When monoclinic Zn3V2Si4O14 in C2/c is calculated with DFT-HSE06, the largest unsigned sphere-projected magnetic moment among vanadium sites is 1.51 μB.
We ran DFT-r2SCAN on the (331) surface of cubic Y2RuIr in Fm-3m and found that its surface energy per unit area is 1.83 J m-2.
We ran r2SCAN+rVV10 with HSE06 band edges on a C15 YRh2(100)/tetragonal ZrO2(001) stack (remark: this method failed a lab check: a barrier's change between two metals on one substrate) and found that its Schottky barrier Φ_n is 1.25 eV and its Schottky barrier Φ_p is 4.45 eV.
When MgMn2O(PO4)2 in Pnma is calculated with DFT-HSE06, the largest unsigned sphere-projected magnetic moment among manganese sites is 3.39 μB.